{"compound": "Ba4Bi2O", "space_group": "I4/mmm", "method": "HSE06", "calculated min. direct gap [eV]": 1.05}